Calculated properties

r2SCAN+D3 run on amorphous germanium-antimony-tellurium (23 at.% Ge, 17 at.% Sb and 60 at.% Te) (remark: a learned potential made the glass) finished: computed bandgap without tail states = 0.933 eV
HSE06 run on amorphous germanium-silicon-arsenic-tellurium (20 at.% Ge, 10 at.% Si, 27 at.% As and 43 at.% Te) (remark: a learned potential made the glass) finished: computed bandgap without tail states = 1.426 eV
HSE06 run on amorphous gallium-antimony-tellurium (8 at.% Ga, 13 at.% Sb and 79 at.% Te) (remark: a learned potential made the glass) finished: computed bandgap without tail states = 1.13 eV